HSE06 + spin-orbit coupling predicts that hole transport in chalcopyrite CuBS<sub>2</sub> has a Seebeck coefficient at 900 K and a carrier concentration of 1e+18 cm⁻³ of 760 μV/K, a Seebeck coefficient at 900 K and a carrier concentration of 1e+19 cm⁻³ of 562 μV/K, a Seebeck coefficient at 900 K and a carrier concentration of 1e+20 cm⁻³ of 369 μV/K and a Seebeck coefficient at 900 K and a carrier concentration of 1e+21 cm⁻³ of 196 μV/K. r2SCAN + spin-orbit coupling predicts that electron transport in La<sub>2</sub>BiCuS<sub>5</sub> (Pnma, no. 62) (remark: The undoped crystal's own electrons and holes change the coefficient by 10 μV/K or more up to 10¹⁸ per cm³ at 900 K, and the second set's often at heavier doping and lower temperature too. Those values hang on the gap, and on giving electrons and holes the same relaxation time. r2SCAN usually makes a gap too narrow. HSE06 gives these bands a gap of 1.56 eV) has a Seebeck coefficient at 900 K and a carrier concentration of 1e+18 cm⁻³ of -620 μV/K, a Seebeck coefficient at 900 K and a carrier concentration of 1e+19 cm⁻³ of -501 μV/K, a Seebeck coefficient at 900 K and a carrier concentration of 1e+20 cm⁻³ of -304 μV/K and a Seebeck coefficient at 900 K and a carrier concentration of 1e+21 cm⁻³ of -113 μV/K. r2SCAN + spin-orbit coupling gives hole transport in 4H-Ge (remark: The undoped crystal's own electrons and holes change the coefficient by 10 μV/K or more up to 10¹⁸ per cm³ at 300 K, up to 10¹⁹ at 600 K and up to 10²⁰ at 900 K, and the second set's often at heavier doping and lower temperature too. Those values, of which some even have their sign reversed, hang on the gap, and on giving electrons and holes the same relaxation time. r2SCAN usually makes a gap too narrow) a Seebeck coefficient at 900 K and a carrier concentration of 1e+18 cm⁻³ of -168 μV/K, a Seebeck coefficient at 900 K and a carrier concentration of 1e+19 cm⁻³ of -32 μV/K and a Seebeck coefficient at 900 K and a carrier concentration of 1e+20 cm⁻³ of 169 μV/K. HSE06 + spin-orbit coupling gives electron transport in La<sub>2</sub>O(CN<sub>2</sub>)<sub>2</sub> (C2/c, no. 15) a Seebeck coefficient at 900 K and a carrier concentration of 1e+18 cm⁻³ of -735 μV/K, a Seebeck coefficient at 900 K and a carrier concentration of 1e+19 cm⁻³ of -536 μV/K, a Seebeck coefficient at 900 K and a carrier concentration of 1e+20 cm⁻³ of -340 μV/K and a Seebeck coefficient at 900 K and a carrier concentration of 1e+21 cm⁻³ of -154 μV/K.